Computed values

r2SCAN meta-GGA run on MgZnSeS (space group P3m1) finished: vibrational entropy (50 K) = 14.4 J/(mol K), vibrational entropy (100 K) = 42.0 J/(mol K), vibrational entropy (200 K) = 90.0 J/(mol K), vibrational entropy (298 K) = 124.8 J/(mol K), vibrational entropy (600 K) = 191.2 J/(mol K), vibrational entropy (1000 K) = 241.6 J/(mol K)
r2SCAN+U run on CoO6TeZn (space group P-31c) finished: vibrational entropy (50 K) = 8.1 J/(mol K), vibrational entropy (100 K) = 33.3 J/(mol K), vibrational entropy (200 K) = 94.5 J/(mol K), vibrational entropy (298 K) = 151.2 J/(mol K), vibrational entropy (600 K) = 280.8 J/(mol K), vibrational entropy (1000 K) = 389.7 J/(mol K)